First-principles data

DFT (r2SCAN) gives HfVO4 (P-421m) a conventional cell volume (12 atoms) of 132.8 Å³.
DFT (r2SCAN) predicts that NbHf2N (Cmmm) has a conventional cell volume (8 atoms) of 131.3 Å³.